{"formula": "Cu2InBS4", "sg": "I-4", "xc": "DFT (r2SCAN)", "Fröhlich coupling constant αh": 0.70, "dimensionless Fröhlich coupling strength for conduction electrons": 0.32}